DFT results

[r²SCAN] NiCuBi (P4/nmm): ΔE_hull = 100 meV/atom, crystal binding energy relative to isolated atoms = 3.51 eV per atom, electronic DOS g(EF) = 0.59 per eV per atom, band value of the electronic specific heat coefficient = 4.17 mJ/(mol K²), crystallographic density Dx = 10.98 g cm⁻³, formation energy with SOC = 0.145 eV per atom
[r2SCAN+rVV10] BaNi (P63/mmc): ΔE_hull = 39 meV/atom, crystal binding energy relative to isolated atoms = 3.53 eV per atom, electronic DOS g(EF) = 0.67 per eV per atom, band value of the electronic specific heat coefficient = 3.16 mJ/(mol K²), crystallographic density Dx = 5.10 g cm⁻³
[r2SCAN+rVV10] AgAu2SiTe4 (I-42m): ΔE_hull = 76 meV/atom, crystal binding energy relative to isolated atoms = 3.21 eV per atom, electronic DOS g(EF) = 0.61 per eV per atom, band value of the electronic specific heat coefficient = 11.52 mJ/(mol K²), crystallographic density Dx = 7.35 g cm⁻³, formation energy with SOC = -0.002 eV per atom
[r²SCAN] Y3ZnAl3Sn2 (P-62m): ΔE_hull = 40 meV/atom, crystal binding energy relative to isolated atoms = 4.04 eV per atom, electronic DOS g(EF) = 0.41 per eV per atom, band value of the electronic specific heat coefficient = 8.64 mJ/(mol K²), crystallographic density Dx = 5.41 g cm⁻³, formation energy with SOC = -0.587 eV per atom
[r²SCAN] PtAg3Au12 (P4/mmm): ΔE_hull = 9 meV/atom, crystal binding energy relative to isolated atoms = 3.50 eV per atom, electronic DOS g(EF) = 0.26 per eV per atom, band value of the electronic specific heat coefficient = 9.6 mJ/(mol K²), crystallographic density Dx = 17.29 g cm⁻³, formation energy with SOC = -0.035 eV per atom
[r²SCAN] CoRh2Ga4 (R-3m): ΔE_hull = 53 meV/atom, crystal binding energy relative to isolated atoms = 4.32 eV per atom, electronic DOS g(EF) = 0.47 per eV per atom, band value of the electronic specific heat coefficient = 7.84 mJ/(mol K²), crystallographic density Dx = 8.96 g cm⁻³
[r²SCAN] Ni6InSi (P4/mmm): ΔE_hull = 39 meV/atom, crystal binding energy relative to isolated atoms = 4.61 eV per atom, electronic DOS g(EF) = 0.49 per eV per atom, band value of the electronic specific heat coefficient = 9.28 mJ/(mol K²), crystallographic density Dx = 8.92 g cm⁻³
[r²SCAN] W3Ir2N (P4132): ΔE_hull = 119 meV/atom, crystal binding energy relative to isolated atoms = 7.40 eV per atom, electronic DOS g(EF) = 0.72 per eV per atom, band value of the electronic specific heat coefficient = 10.20 mJ/(mol K²), crystallographic density Dx = 19.82 g cm⁻³, formation energy with SOC = -0.226 eV per atom
[r²SCAN] SrSc4O6 (Cmcm): ΔE_hull = 78 meV/atom, crystal binding energy relative to isolated atoms = 6.61 eV per atom, electronic DOS g(EF) = 0.33 per eV per atom, band value of the electronic specific heat coefficient = 8.5 mJ/(mol K²), crystallographic density Dx = 4.55 g cm⁻³
[r²SCAN] Tl2BaIrO6 (Pmn21): ΔE_hull = 60 meV/atom, crystal binding energy relative to isolated atoms = 4.31 eV per atom, electronic DOS g(EF) = 0.20 per eV per atom, band value of the electronic specific heat coefficient = 4.8 mJ/(mol K²), crystallographic density Dx = 9.31 g cm⁻³, formation energy with SOC = -1.259 eV per atom
[r²SCAN] Au5ZnAl2 (C2/c): ΔE_hull = 91 meV/atom, crystal binding energy relative to isolated atoms = 3.43 eV per atom, electronic DOS g(EF) = 0.30 per eV per atom, band value of the electronic specific heat coefficient = 5.68 mJ/(mol K²), crystallographic density Dx = 12.99 g cm⁻³, formation energy with SOC = -0.226 eV per atom
[r2SCAN+rVV10] AgCr2Te4 (Fd-3m): ΔE_hull = 0.0 meV/atom, crystal binding energy relative to isolated atoms = 3.32 eV per atom, electronic DOS g(EF) = 0.37 per eV per atom, band value of the electronic specific heat coefficient = 6.09 mJ/(mol K²), crystallographic density Dx = 6.44 g cm⁻³, formation energy with SOC = -0.364 eV per atom
[r²SCAN] EuCu4Al8 (I4/mmm): ΔE_hull = 0.0 meV/atom, crystal binding energy relative to isolated atoms = 3.90 eV per atom, electronic DOS g(EF) = 0.22 per eV per atom, band value of the electronic specific heat coefficient = 6.9 mJ/(mol K²), crystallographic density Dx = 5.23 g cm⁻³
[r²SCAN] Sr2Ir3PtSi4 (P-4m2): ΔE_hull = 98 meV/atom, crystal binding energy relative to isolated atoms = 5.80 eV per atom, electronic DOS g(EF) = 0.53 per eV per atom, band value of the electronic specific heat coefficient = 12.5 mJ/(mol K²), crystallographic density Dx = 9.93 g cm⁻³, formation energy with SOC = -0.862 eV per atom
[r²SCAN] ScNbGa (P4/nmm): ΔE_hull = 0.0 meV/atom, crystal binding energy relative to isolated atoms = 4.92 eV per atom, electronic DOS g(EF) = 0.35 per eV per atom, band value of the electronic specific heat coefficient = 2.46 mJ/(mol K²), crystallographic density Dx = 5.93 g cm⁻³
[r²SCAN] K2EuIrO6 (Fm-3m): ΔE_hull = 3 meV/atom, crystal binding energy relative to isolated atoms = 4.51 eV per atom, electronic DOS g(EF) = 0.46 per eV per atom, band value of the electronic specific heat coefficient = 10.8 mJ/(mol K²), crystallographic density Dx = 5.97 g cm⁻³, formation energy with SOC = -1.722 eV per atom
[r2SCAN+rVV10] Rb2AgPbCl6 (P21/c): ΔE_hull = 28 meV/atom, crystal binding energy relative to isolated atoms = 3.14 eV per atom, electronic DOS g(EF) = 0.16 per eV per atom, band value of the electronic specific heat coefficient = 3.8 mJ/(mol K²), crystallographic density Dx = 4.01 g cm⁻³, formation energy with SOC = -1.537 eV per atom
[r²SCAN] CaNiSi (P21/c): ΔE_hull = 0.0 meV/atom, crystal binding energy relative to isolated atoms = 4.40 eV per atom, electronic DOS g(EF) = 0.29 per eV per atom, band value of the electronic specific heat coefficient = 2.07 mJ/(mol K²), crystallographic density Dx = 3.79 g cm⁻³
[r²SCAN] CaAuInAl (Amm2): ΔE_hull = 37 meV/atom, crystal binding energy relative to isolated atoms = 3.50 eV per atom, electronic DOS g(EF) = 0.28 per eV per atom, band value of the electronic specific heat coefficient = 2.68 mJ/(mol K²), crystallographic density Dx = 7.24 g cm⁻³, formation energy with SOC = -0.645 eV per atom
[r²SCAN] UNi2Sn (Fm-3m): ΔE_hull = 49 meV/atom, crystal binding energy relative to isolated atoms = 4.77 eV per atom, electronic DOS g(EF) = 1.26 per eV per atom, band value of the electronic specific heat coefficient = 11.84 mJ/(mol K²), crystallographic density Dx = 11.54 g cm⁻³, formation energy with SOC = -0.281 eV per atom
[r²SCAN] Y12MgNi6 (Im-3): ΔE_hull = 6 meV/atom, crystal binding energy relative to isolated atoms = 4.41 eV per atom, electronic DOS g(EF) = 1.20 per eV per atom, band value of the electronic specific heat coefficient = 53.6 mJ/(mol K²), crystallographic density Dx = 5.12 g cm⁻³
[r²SCAN] Ba3In5 (Cmcm): ΔE_hull = 3 meV/atom, crystal binding energy relative to isolated atoms = 2.90 eV per atom, electronic DOS g(EF) = 0.38 per eV per atom, band value of the electronic specific heat coefficient = 7.12 mJ/(mol K²), crystallographic density Dx = 5.88 g cm⁻³
[r²SCAN] Zr6Fe2Ir (Immm): ΔE_hull = 105 meV/atom, crystal binding energy relative to isolated atoms = 5.84 eV per atom, electronic DOS g(EF) = 0.82 per eV per atom, band value of the electronic specific heat coefficient = 17.37 mJ/(mol K²), crystallographic density Dx = 8.18 g cm⁻³, formation energy with SOC = -0.218 eV per atom
[r²SCAN] W2Mo6Cr (P-3m1): ΔE_hull = 66 meV/atom, crystal binding energy relative to isolated atoms = 5.85 eV per atom, electronic DOS g(EF) = 0.51 per eV per atom, band value of the electronic specific heat coefficient = 10.89 mJ/(mol K²), crystallographic density Dx = 11.97 g cm⁻³, formation energy with SOC = 0.068 eV per atom